First-principles data

HSE run on Sn₃SiGe₄ (Cm, #8) finished: unit-cell volume = 431.6 Å³, number of formula units Z = 2
r2SCAN+rVV10 run on PbPtSe (P2₁3, #198) finished: volume of the unit cell = 262.2 Å³, number of formula units Z = 4
r²SCAN run on RuGe₂ (I4/mcm, #140) finished: volume of the unit cell = 186.2 Å³, number of formula units Z = 4
SevenNet-l3i5 (machine-learned potential) run on HgIn7 (Fm-3m) finished: unit cell volume (32 atoms) = 878.9 Å³, volume per atom = 27.47 Å³
r²SCAN run on cubic SrNbO₃ finished: unit cell volume = 65.85 Å³, number of formula units Z = 1
HSEsol run on barium yttrium oxide (BaY₂O₄) (Cmcm, #63) finished: unit cell volume (28 atoms) = 428.7 Å³
LDA run on ZrTa₂ (Fd-3m, #227) finished: conventional cell volume = 459.6 Å³, number of formula units Z = 8
rigid-ion Morse (force field) run on strontium zirconium trioxide (SrZrO₃) (R3m, #160) (remark: doubtful) finished: unit-cell volume (hexagonal axes) = 215.7 Å³, number of formula units Z = 3
r2SCAN+rVV10 run on RbKSnS₃ (P-1, #2) finished: cell volume (12 atoms) = 367.9 Å³
r²SCAN run on Pa₂NiGa₄Te₂ (I4/mmm, #139) finished: unit-cell volume (Z = 2) = 389.9 Å³, volume per atom = 21.66 Å³
GGA-PBEsol run on ScFeO₃ (R-3c, #167) finished: cell volume V (hexagonal axes, 30 atoms) = 282.0 Å³, volume per atom = 9.401 Å³
r2SCAN+rVV10 run on CrAl (Fd-3m, #227) finished: conventional cell volume (Z = 8) = 218.9 Å³
r2SCAN+SOC run on CaIn₂Bi (C2/m, #12) finished: volume of the unit cell = 225.4 Å³, number of atoms in the cell = 8
GFN1-xTB (tight binding) run on B₄NAs₃ (R3m, #160) finished: unit cell volume (hexagonal axes) = 274.6 Å³, number of formula units Z = 3, volume per atom = 11.44 Å³
MACE-MPA-0 (machine-learned potential) run on Sc₂VC₂ (C2/c, #15) finished: cell volume = 270.8 Å³, number of formula units Z = 4
HSE run on CaLu₂O₄ (Cmcm, #63) finished: cell volume V = 376.6 Å³, number of atoms in the cell = 28, volume per atom = 13.45 Å³